Formula; Space group; Functional; Result
CeK2O4Pu; No. 10; r²SCAN+U; "site-projected magnetic moment of Ce 0.94 μB; site-projected magnetic moment of Pu 4.40 μB"
KPb2UBr8; P2/m; r²SCAN+U; site-projected magnetic moment of U 2.78 μB
FeGe5Mn2; No. 118; r2SCAN meta-GGA; site-projected magnetic moment of Fe -2.05 μB
AgLa4Y; No. 123; r2SCAN meta-GGA; "site-projected magnetic moment of Y -0.65 μB; site-projected magnetic moment of Ag -0.03 μB"